DFT results

IrN2 (Pnnm) by MACE-MPA-0 (machine-learned potential) => cell volume (Z = 2) 55.98 Å³
Re2S5Te3W2 (P3m1, trigonal) by SCAN+rVV10 => volume of the unit cell 238.5 Å³, number of formula units Z 1, volume per atom 19.87 Å³
CdIn2Se4 (Ama2, orthorhombic) by MACE-MPA-0 (machine-learned potential) => cell volume V 856.6 Å³, number of formula units Z 4
Br4ORbW (C2/m, monoclinic) by r2SCAN+U+rVV10 => unit cell volume (14 atoms) 383.9 Å³